DFT results

| compound | symmetry | method | result |
|---|---|---|---|
| monoclinic NiPdTi | C2/m | DFT-r2SCAN | principal EFG component Vzz at the Ti site -1.62 ×10²¹ V/m²; EFG asymmetry parameter η at the Ti site 0.20; abs(CQ) for Ti 9.65 MHz; highest NQR transition frequency for Ti 2.06 MHz; principal EFG component Vzz at the Ni site -5.77 ×10²¹ V/m²; EFG asymmetry parameter η at the Ni site 0.55 |
| tetragonal B4Fe4Hf | P42/nmc | DFT-r2SCAN | principal EFG component Vzz at the Hf site -13.1 ×10²¹ V/m²; EFG asymmetry parameter η at the Hf site 0.05; abs(CQ) for Hf 1065 MHz; highest NQR transition frequency for Hf 228 MHz; principal EFG component Vzz at the Fe site 3.23 ×10²¹ V/m²; EFG asymmetry parameter η at the Fe site 0.45 |
| triclinic C8H11ClN4S | P-1 | r2SCAN+rVV10 | principal EFG component Vzz at the S site -21.5 ×10²¹ V/m²; EFG asymmetry parameter η at the S site 0.88; abs(CQ) for S 36.2 MHz; highest NQR transition frequency for S 20.3 MHz; principal EFG component Vzz at the Cl site 32.9 ×10²¹ V/m²; EFG asymmetry parameter η at the Cl site 0.17 |
| tetragonal Ni2RuTa | I4/mmm | DFT-r2SCAN | principal EFG component Vzz at the Ta site -1.02 ×10²¹ V/m²; EFG asymmetry parameter η at the Ta site 0.00; abs(CQ) for Ta 78.0 MHz; highest NQR transition frequency for Ta 16.7 MHz; principal EFG component Vzz at the Ni site -2.99 ×10²¹ V/m²; EFG asymmetry parameter η at the Ni site 0.00 |
| MgGe(PO4)2 | C2/m | DFT-r2SCAN | principal EFG component Vzz at the Mg site -3.40 ×10²¹ V/m²; EFG asymmetry parameter η at the Mg site 0.39; abs(CQ) for Mg 16.3 MHz; highest NQR transition frequency for Mg 4.77 MHz; principal EFG component Vzz at the Ge site -6.66 ×10²¹ V/m²; EFG asymmetry parameter η at the Ge site 0.18 |
| rhombohedral Po2SSb2 | R-3m | r2SCAN+rVV10 | principal EFG component Vzz at the Sb site -1.38 ×10²¹ V/m²; EFG asymmetry parameter η at the Sb site 0.00; abs(CQ) for Sb 18.2 MHz; highest NQR transition frequency for Sb 5.45 MHz; principal EFG component Vzz at the Po site 7.33 ×10²¹ V/m²; EFG asymmetry parameter η at the Po site 0.00 |
| rhombohedral NaPa3Rb4Te8 | R-3m | r2SCAN+rVV10 | principal EFG component Vzz at the Na site 0.096 ×10²¹ V/m²; EFG asymmetry parameter η at the Na site 0.35; abs(CQ) for Na 0.242 MHz; highest NQR transition frequency for Na 0.123 MHz |
| tetragonal In3Sn | I4/mmm | DFT-r2SCAN | principal EFG component Vzz at the Sn site 1.90 ×10²¹ V/m²; EFG asymmetry parameter η at the Sn site 0.00 |
| tetragonal AlBTa4 | P4/mcc | DFT-r2SCAN | principal EFG component Vzz at the Ta site -8.17 ×10²¹ V/m²; EFG asymmetry parameter η at the Ta site 0.48; abs(CQ) for Ta 626 MHz; highest NQR transition frequency for Ta 131 MHz; principal EFG component Vzz at the Al site 0.83 ×10²¹ V/m²; EFG asymmetry parameter η at the Al site 0.00 |
| C20H14ClFeNO2 | P-1 | r2SCAN+rVV10 | principal EFG component Vzz at the Cl site 34.4 ×10²¹ V/m²; EFG asymmetry parameter η at the Cl site 0.13; abs(CQ) for Cl 67.9 MHz; highest NQR transition frequency for Cl 34.0 MHz |
| Co7NiP4 | Pm | DFT-r2SCAN | principal EFG component Vzz at the Ni site -3.46 ×10²¹ V/m²; EFG asymmetry parameter η at the Ni site 0.40; abs(CQ) for Ni 13.6 MHz; highest NQR transition frequency for Ni 6.95 MHz |
| Ba2LaGaSe5 | Cmc21 | r2SCAN+rVV10 | principal EFG component Vzz at the La site 1.68 ×10²¹ V/m²; EFG asymmetry parameter η at the La site 0.49; abs(CQ) for La 8.37 MHz; highest NQR transition frequency for La 1.75 MHz; principal EFG component Vzz at the Ga site -5.30 ×10²¹ V/m²; EFG asymmetry parameter η at the Ga site 0.10 |